{"compound": "(01-1)-oriented triclinic NaCa3Gd4Ti3Ta4NbO28 surface", "space_group": "P1", "method": "DFT (r2SCAN)", "surface energy [J/m2]": 1.35}
{"compound": "triclinic C4H16Cl2CuN4O8", "space_group": "P-1", "method": "r2SCAN+rVV10", "site moments (Cu) [μB]": 0.63}
{"compound": "orthorhombic Cr3Mn3B4", "space_group": "Amm2", "method": "DFT (r2SCAN)", "mean Bader charge (Cr) [e]": 0.78, "mean Bader charge (Mn) [e]": 0.46, "mean Bader charge (B) [e]": -0.93}
{"compound": "rhombohedral KBiSe2", "space_group": "R-3m", "method": "r2SCAN with spin–orbit coupling", "remark": "The undoped crystal's own electrons and holes change the coefficient by 10 μV/K or more up to 10¹⁹ per cm³ at 900 K, and the second set's often at heavier doping and lower temperature too. Those values, of which some even have their sign reversed, hang on the gap, and on giving electrons and holes the same relaxation time. r2SCAN usually makes a gap too narrow. HSE06 gives these bands a gap of 1.17 eV", "undoped carriers of each sign (600 K) [per cm³]": 1.7e+16, "undoped carriers of each sign (900 K) [per cm³]": 6.8e+17}